{"formula": "SrCoRuGe2", "sg": "I-4m2", "case": "Pt(Co), 1 in 5", "xc": "r²SCAN", "density of electronic states g(E) within roughly 0.4 eV on either side of the Fermi level [states/eV per atom]": 0.446}
{"formula": "LuRu2GeSi", "sg": "Fmm2", "xc": "r²SCAN", "density of electronic states g(E) within roughly 0.4 eV on either side of the Fermi level [states/eV per atom]": 0.449, "largest normal-mode wavenumber at the simulation cell's Brillouin-zone center [cm^-1]": 402.5}
{"formula": "ordered Ga2.5Al0.5N2Sb", "sg": "P3m1", "xc": "HISS", "remark": "doubtful", "density of electronic states g(E) within roughly 0.4 eV on either side of the Fermi level [states/eV per atom]": 0.153}
{"formula": "WMoSi3C5", "sg": "R3m", "case": "Ge substituting for C (next to 1 Mo and 3 Si), 1 in 20", "xc": "r2SCAN+SOC", "remark": "doubtful: the average over energy may be far from the value at the Fermi level itself, and can even change the other way", "density of electronic states g(E) within roughly 0.4 eV on either side of the Fermi level [states/eV per atom]": 0.362}
{"formula": "tetragonal YSi2", "xc": "r2SCAN+rVV10", "density of electronic states g(E) within roughly 0.4 eV on either side of the Fermi level [states/eV per atom]": 0.421}
{"formula": "GdAgSi", "sg": "P-62m", "case": "Hf(Gd), 1 in 9", "xc": "HSEsol", "density of electronic states g(E) within roughly 0.4 eV on either side of the Fermi level [states/eV per atom]": 0.164, "spin polarisation near the Fermi level [%]": 27.79, "net magnetic moment of the simulation cell (spin only) [Bohr magnetons]": 56.65, "maximum site-projected spin moment [Bohr magnetons]": 7.109}
{"formula": "NiPdB", "sg": "P4/nbm", "case": "2 + 2 superlattice", "xc": "r²SCAN", "density of electronic states g(E) within roughly 0.4 eV on either side of the Fermi level [states/eV per atom]": 0.519}
{"formula": "CaAu3Ga2", "sg": "Cmmm", "xc": "r2SCAN+SOC", "density of electronic states g(E) within roughly 0.4 eV on either side of the Fermi level [states/eV per atom]": 0.329}